Simulation summary

Crystal & Space group & Theory & Remark & Result \\
\hline
HfPdCu & #107 & r2SCAN+SOC & doubtful: it includes the strain energy of another functional's geometry & formation energy -0.55 eV per atom \\
MgHgTe2 & #122 & r2SCAN+rVV10 shifted to the HSE06 gap & - & refractive index at long wavelengths 2.73; electronic permittivity 7.47; refractive index at 589 nm 3.19; birefringence at long wavelengths 0.011; birefringence at 589 nm 0.031; onset of direct absorption at 1 per μm 1.66 eV \\